A neutral Ga vacancy in LaNiGa2 (Cmmm) (site 2a at 0 0 0, Ga-rich) was studied in r²SCAN, where its formation energy without structural relaxation equals 2.28 eV and its change in net magnetic moment equals 0.0 μ_B. Within r²SCAN, tetragonal Ba₂Cr₂OSe₂F₂ (I4/mmm) is found to have an imaginary part of the dielectric constant due to interband transitions at 3 eV of 1.8 and an imaginary part of the dielectric constant due to interband transitions at 5 eV of 6.0. rhombohedral KBS₂ (R-3c) was studied in r²SCAN, where its modulus of rigidity (G) equals 6.3 GPa, its Young's modulus E equals 16.9 GPa, its ν equals 0.34, its mass density equals 1.90 g cm⁻³, its incompressibility K equals 16.7 GPa and its Ranganathan–Ostoja-Starzewski anisotropy index equals 0.66. tetragonal Ca₂RhPd₃Ga₄ (P-4m2) was studied in r²SCAN, where its Bader volume averaged over Ca sites equals 13.9 Å3, its Bader volume averaged over Rh sites equals 21.6 Å3, its Bader volume averaged over Pd sites equals 23.3 Å3 and its Bader volume averaged over Ga sites equals 16.5 Å3. Within r²SCAN, Gd2Pd3PtSn2 (P3m1) is found to have a Pt atomic magnetic moment μ(Pt) of -0.04 μ_B. Si-doped Cu at 800 K was studied in r²SCAN, where its grain boundary segregation free energy equals -0.407 eV, its minimum segregation energy equals -0.515 eV and its misfit volume ΔV equals 0.768 Å3. N on O's site in SrZrO3 (Pnma) (site 8d at 0.21 0.54 0.71) was studied in HSE06 (remark: further charges may be stable), where its ZPL of the conduction-band-to-defect transition (initial charge state 0) equals 3.20 eV, its reorganisation energy λ for electron capture by a centre of charge 0 equals 1.19 eV, its mean phonon energy of the q → q − 1 electron-capture transition with q = 0 equals 55 meV, its lower-bound Huang-Rhys factor for capture of an electron by the defect with charge 0 equals 21.7, its classical barrier for electron capture by multiphonon emission at a center of charge 0 equals 0.84 eV and its emission peak energy for radiative electron capture in charge state 0 equals 2.00 eV. orthorhombic SnSeS (Pmn2₁) was studied in r2SCAN+rVV10, where its Bader volume averaged over Sn sites equals 15.5 Å3, its Bader volume averaged over Se sites equals 30.8 Å3 and its Bader volume averaged over S sites equals 27.9 Å3. Within r2SCAN + SOC, p-type transport in orthorhombic RbAuTe (Pmma) (remark: The undoped crystal's own electrons and holes change the coefficient by 10 μV/K or more up to 10¹⁸ per cm³ at 900 K, and the second set's often at heavier doping and lower temperature too. Those values hang on the gap, and on giving electrons and holes the same relaxation time. r2SCAN usually makes a gap too narrow. HSE06 gives these bands a gap of 1.40 eV) is found to have a S at carrier concentration 1e+18 cm⁻³ and T = 900 K of 638 uV/K, a S at carrier concentration 1e+19 cm⁻³ and T = 900 K of 466 uV/K, a S at carrier concentration 1e+20 cm⁻³ and T = 900 K of 269 uV/K and a S at carrier concentration 1e+21 cm⁻³ and T = 900 K of 83 uV/K. A F substitutional on O in monoclinic Lu₆Ge₄O₁₇ (P2/c) (site 4g at 0.49 0.42 0.61, in the growth that favours it most) was studied in r2SCAN with HSE06 band edges, where its formation energy (EF = Eg/2) equals 0.08 eV. Within HSE06+D3, Y2Te3 (Immm) is found to have a volume of 32.8 Å³ per atom. Within HSE06 + SOC, the SiGe (90.625% Ge)/Al₀.₈₇₅Ga₀.₁₂₅As₀.₈₁₂₅P₀.₁₈₇₅ heterojunction on Ge(110) is found to have a valence-band edge of Si₀.₀₉₃₇₅Ge₀.₉₀₆₂₅ above that of Al₀.₈₇₅Ga₀.₁₂₅As₀.₈₁₂₅P₀.₁₈₇₅ of 1.200 eV, a theoretical bandgap of Si₀.₀₉₃₇₅Ge₀.₉₀₆₂₅ of 0.749 eV and a theoretical bandgap of Al₀.₈₇₅Ga₀.₁₂₅As₀.₈₁₂₅P₀.₁₈₇₅ of 1.978 eV.